First-principles data

Ba2P2Pd (space group No. 12) | r2SCAN+rVV10 | C46 3.5 GPa
BaO8P2Si (space group No. 12), pressure: 1.5 GPa | r2SCAN+D4 | εs 7.6
beta-BeO, O self-interstitial | r2SCAN with HSE06 band edges | photoluminescence linewidth at 300 K for recombination of a valence-band hole with the defect in charge state -1 1.10 eV
Ba2YNpO6 (space group C2/m) | r2SCAN+U | magnitude of the Np spin magnetic moment with spin-orbit coupling 1.72 μB
K2NiP2 (space group Cmcm) | r2SCAN | P a-axis RMS displacement at 298 K 0.117 Å | u_rms(P) along b at 298 K 0.131 Å | rms vibrational amplitude of phosphorus in the c direction at 298 K 0.116 Å
P21/m Pt6Si5(001) on P63/mmc GaS(0001) | r2SCAN+rVV10 with HSE06 band edges (remark: this method failed a lab check: a barrier's change between two metals on one substrate) | Ec − EF at the interface 0.322 eV | EF − Ev at the interface 1.96 eV
As3In5OS2 (space group No. 25) | SevenNet-l3i5 (machine-learned potential) | atomic volume 29.5 Å³/atom
Cr2FeO6Ti (space group No. 1) | HSE06 | calculated Eg (direct) 2.19 eV
Ga4O7Sr (space group No. 15), hole carriers | r2SCAN with spin–orbit coupling | S at carrier concentration 1e+18 cm⁻³ and T = 600 K 724 μV/K | S at carrier concentration 1e+19 cm⁻³ and T = 600 K 525 μV/K | S at carrier concentration 1e+20 cm⁻³ and T = 600 K 326 μV/K | S at carrier concentration 1e+21 cm⁻³ and T = 600 K 115 μV/K
Hf6PSn2 (space group No. 189) | r2SCAN | unscreened Drude plasma energy 2.51 eV | lowest unscreened intraband plasma energy over electric-field directions 1.65 eV | energy of the lowest plasmon mode 17.58 eV | solar absorptance of an opaque sample 44 % | visible transmittance T_vis at a film thickness of 10 nm 20 % | energy width ΔE of the hyperbolic window 0.00 eV
Au3Cu4PdSn4 (space group No. 107) | r2SCAN | crystal density 11.10 g cm⁻³ | mean nearest-neighbour (NN) spacing 2.707 Å | length of lattice vector a 5.720 Å | length of lattice vector c 13.04 Å | mean nearest-neighbour (NN) distance of palladium for a coordination number of 9 2.758 Å | mean nearest-neighbour (NN) distance of gold for a coordination number of 9 2.782 Å
AgSbTeO6 (space group P-31c) | r2SCAN with spin–orbit coupling (remark: The undoped crystal's own electrons and holes change the coefficient by 10 μV/K or more up to 10¹⁸ per cm³ at 600 K and up to 10²⁰ at 900 K, and the second set's often at heavier doping and lower temperature too. Those values, of which some even have their sign reversed, hang on the gap, and on giving electrons and holes the same relaxation time. r2SCAN usually makes a gap too narrow. HSE06 gives these bands a gap of 1.85 eV) | thermoelectric power of the undoped crystal parallel to the a axis at 600 K -405 μV/K | thermoelectric power of the undoped crystal parallel to the a axis at 900 K -287 μV/K | intrinsic c-axis thermopower at 600 K -255 μV/K
rutile GeO2 (space group No. 136), Si dopant on a Ge site adjacent to the H interstitial | HSE06 | binding energy of the complex for Si_Ge^0 + H_i^+1 → (Si_Ge-H_i)^+1 (isolated defects minus complex) 0.14 eV
MgO4Se (space group No. 62), Dy dopant on a Mg site | HSE06 (remark: further charges may be stable; 4f levels left out) | ε(+1/-1) − Ev 4.48 eV | Ec − ε(+1/-1) 1.15 eV
B2O6PrSc (space group No. 148) | r2SCAN | formation enthalpy -3.26 eV/atom
AgMg4Y3 (space group No. 123) | r2SCAN | formation enthalpy -0.10 eV/atom